Simulation summary

Compound; Space group; Case; Theory; Remark; Result
V2CuAl; P21/m, No. 11; -; DFT-r2SCAN; -; "energy above hull 80 meV/atom; cohesive energy 4.38 eV/atom; states at Fermi level 0.54 per eV per atom; unenhanced Sommerfeld coefficient 5.08 mJ/(mol K²); density 6.06 g/cm³"
Co4Pd4PtNi4; I4/m; -; PBEsol+DMFT; -; electronic heat capacity coefficient γ 413.3 mJ/(mol K²)
Fe5Si7; I4mm, No. 107; -2% (001) biaxial strain; PBEsol+DMFT; -; electronic heat capacity coefficient γ 47.14 mJ/(mol K²)
TiTaMo2; Fm-3m, No. 225; -; DFT-PBEsol; -; "lowest optical phonon at the zone centre (negative if imaginary) 188.7 cm⁻¹; mean linear thermal expansion coefficient at 300 K 6.780 10⁻⁶/K; mean Grüneisen parameter at 300 K 1.721; heat capacity at constant pressure at 300 K 97.80 J/(mol K); entropy at 298.15 K 128.68 J/(mol K)"
Zr6Co2Ni; Immm, No. 71; -; DFT-r2SCAN; -; "energy above hull 101 meV/atom; cohesive energy 5.50 eV/atom; states at Fermi level 0.84 per eV per atom; unenhanced Sommerfeld coefficient 17.73 mJ/(mol K²); density 7.08 g/cm³"
B2 MoW; -; -; PBEsol+DMFT; -; electronic heat capacity coefficient γ 2.906 mJ/(mol K²)
Ni3Co3S8; R-3m, No. 166; -; DFT-r2SCAN; -; "energy above hull 41 meV/atom; cohesive energy 4.19 eV/atom; states at Fermi level 0.38 per eV per atom; unenhanced Sommerfeld coefficient 12.3 mJ/(mol K²); density 4.76 g/cm³"
amorphous Fe77B14P9; -; -; DFT-r2SCAN; a learned potential made the glass; "vibrational entropy at 300 K 3.13 k_B per atom; zero-point energy 46.6 meV/atom"